Calculated properties

Q: What does PBEsol give for Ni2Ti (space group Fd-3m)?
A: The cell volume is 290.0 Å³, the number of formula units Z is 8 and the volume per atom is 12.08 Å³.

Q: What does HSE06 give for GaAl2ScN4 (space group Cmmm)?
A: The unit cell volume is 149.8 Å³, the number of formula units Z is 2 and the volume per atom is 9.362 Å³.